{"formula": "AgHg2InTe4", "sg": "I-42m, tetragonal", "xc": "r²SCAN+rVV10", "cell volume [Å³]": 545.3, "number of formula units Z": 2}
{"formula": "10H-ZnS", "xc": "DFT (PBEsol)", "cell volume (20 atoms) [Å³]": 384.8, "volume per atom [Å³]": 19.24}
{"formula": "Ru2SiB2", "sg": "I4/mmm, tetragonal", "xc": "DFT (r2SCAN)", "cell volume [Å³]": 103.3, "number of atoms in the cell": 10}
{"formula": "Nb5Al4C8", "sg": "R-3m, rhombohedral", "xc": "DFT (r2SCAN)", "cell volume (hexagonal axes) [Å³]": 573.8, "number of formula units Z": 3}
{"formula": "Al4NSb3", "sg": "I-42m, tetragonal", "xc": "DFT (r2SCAN)", "cell volume [Å³]": 366.4, "number of atoms in the cell": 16, "volume per atom [Å³]": 22.90}
{"formula": "ScGa5As", "sg": "Pc", "xc": "DFT (r2SCAN)", "cell volume [Å³]": 1107, "number of formula units Z": 8}
{"formula": "ReTe2", "sg": "P-3m1, trigonal", "xc": "rev-vdW-DF2", "cell volume [Å³]": 75.92, "number of atoms in the cell": 3}
{"formula": "PbZn3S3Te", "sg": "P3m1, trigonal", "xc": "BEEF-vdW", "cell volume [Å³]": 211.0, "number of atoms in the cell": 8}
{"formula": "Tl3VS4", "sg": "I-43m", "xc": "BLYP", "cell volume [Å³]": 500.5, "number of formula units Z": 2}
{"formula": "Cu3ZnO4", "sg": "Fm-3m", "xc": "DFT (r2SCAN)", "cell volume (Z = 8) [Å³]": 735.4, "volume per atom [Å³]": 11.49}
{"formula": "MgZn4Se5", "sg": "R3m, rhombohedral", "xc": "PBEsol+D4", "cell volume (hexagonal axes) [Å³]": 679.0, "number of formula units Z": 3, "volume per atom [Å³]": 22.63}
{"formula": "GaSH", "sg": "P1", "xc": "DFT-LDA", "cell volume (6 atoms) [Å³]": 105.1, "volume per atom [Å³]": 17.51}